DFT results

Sr3Ga3Ge2NbO14 in P321 by NEVPT2 => Cr³⁺ ⁴T2 band energy 1.824 eV, ⁴A2→⁴T1(F) transition energy of Cr³⁺ 2.89 eV